Simulation summary

Compound & Symmetry & System & Theory & Seebeck coefficient (1e+18 cm⁻³ doping, 300 K) [μV K⁻¹] & Seebeck coefficient (1e+19 cm⁻³ doping, 300 K) [μV K⁻¹] & Seebeck coefficient (1e+20 cm⁻³ doping, 300 K) [μV K⁻¹] & Seebeck coefficient (1e+21 cm⁻³ doping, 300 K) [μV K⁻¹] \\
\hline
CaB2C2 & I4/mcm & electrons in the conduction band & HSE06+SOC & -496 & -300 & -127 & -36 \\